Computed values

Formula & Space group & Method & Remark & Result \\
\hline
orthorhombic BaNa$_2$SiO$_4$ & Pnma & DFT-r2SCAN & - & magnetic moment per formula unit 0.00 μB \\
monoclinic AlNi$_3$LiO$_5$ & Cm & DFT-r2SCAN & - & total spin moment per formula unit 0.00 μB \\
orthorhombic Bi$_2$In$_2$Ag$_3$Co$_3$ & Pmm2 & DFT-PBE & another spin order may be lower & magnetic moment per formula unit 2.52 μB \\
orthorhombic ZnMg$_2$Li$_3$As$_3$ & Imm2 & DFT-r2SCAN & - & total magnetic moment 0.00 μB/formula unit \\
hexagonal Zn$_3$NiRbF$_9$ & P$\bar{6}$c2 & DFT-r2SCAN & another spin order may be lower & total magnetic moment 2.00 μB/formula unit \\
tetragonal PtFe$_3$ & P4/mbm & DFT-r2SCAN & - & net moment 9.31 μB/formula unit \\
orthorhombic BaF$_2$ & - & DFT-r2SCAN & - & total spin moment 0.00 μB per formula unit \\
orthorhombic GaNi$_3$CoGe$_3$ & Pmn2$_1$ & DFT-r2SCAN & the magnetic order is undecided & magnetic moment 0.3 μB per formula unit \\
monoclinic Fr$_3$SbTe$_3$ & C2/c & r2SCAN+D4 & - & net magnetic moment 0.00 μB/formula unit \\
cubic Mn$_2$ZnTe$_4$ & Fd$\bar{3}$m & revPBE & - & net magnetic moment 7.88 μB per formula unit \\
hexagonal Fe$_6$CrGe$_6$ & P6/mmm & DFT-PBEsol & another spin order may be lower & net moment per formula unit 12.24 μB \\
orthorhombic Bi$_8$Te & Pnma & r2SCAN+rVV10 & - & net moment 0.00 μB/formula unit \\
tetragonal FeTiBaAs$_2$ & P4$_2$/mmc & DFT-r2SCAN & - & net magnetic moment per f.u. 2.0 Bohr magnetons \\
hexagonal BeMgSi & P6$_3$/mmc & DFT-r2SCAN & - & total magnetic moment 0.00 μB per formula unit \\
orthorhombic Mn$_4$C$_3$O & Cmmm & DFT-r2SCAN & another spin order may be lower & magnetic moment per formula unit 12.36 μB \\
trigonal ZnCu$_2$Ge$_2$ & P3m1 & DFT-r2SCAN & - & magnetic moment 0.00 μB/formula unit \\
Cr2SnSe5 & P-6m2 & r2SCAN+rVV10 & - & total magnetic moment 0.00 μB/formula unit \\
Li2TiTeO6 & Pnn2 & DFT-r2SCAN & - & total magnetization 0.00 μB per formula unit \\
orthorhombic ZnGdFrSe$_3$ & Cmcm & r2SCAN+rVV10 & - & net moment 0.00 μB/formula unit \\
K2NaAlF6 & Fm-3m & DFT-r2SCAN & - & total magnetic moment per formula unit 0.00 μB \\
tetragonal MgRb$_2$Cl$_4$ & I4/mmm & r2SCAN+rVV10 & - & magnetic moment per formula unit 0.00 μB \\
tetragonal Co$_4$Y$_2$Ge$_3$P & P4mm & DFT-r2SCAN & - & magnetic moment 1.55 μB per formula unit \\
PbMn2V2O8(OH)2 & C2/m & r2SCAN+rVV10 & - & net moment per formula unit 0.00 μB \\
tetragonal Sn$_4$CuTi & P4/mcc & DFT-r2SCAN & - & magnetic moment 1.17 μB per formula unit \\
Na2BaNp2O7 & I4/mmm & r2SCAN+U & - & total spin moment 0.00 μB/formula unit \\
rhombohedral Al$_2$Zn$_2$CuNi$_4$Ta & R$\bar{3}$m & DFT-r2SCAN & - & total spin moment 0.00 μB/formula unit \\
orthorhombic VMgCuO$_4$ & Cmcm & DFT-HSE06 & - & total magnetic moment per formula unit 0.00 μB \\
tetragonal Na3SbS4 & P-421c & DFT-HSE06 & - & total magnetic moment 0.00 μB per formula unit \\
monoclinic Co$_2$Ca$_3$O$_5$ & C2 & r2SCAN+U & - & magnetic moment 0.00 μB per formula unit \\
monoclinic Nb$_2$MgSi & Cm & DFT-r2SCAN & - & total spin moment 0.00 μB/formula unit \\
MnCu5P & P4/mmm & MGGAC & another spin order may be lower & magnetic moment 4.70 μB/formula unit \\
orthorhombic SiS$_2$ & Ibam & DFT-HSE06 & - & magnetic moment 0.00 μB per formula unit \\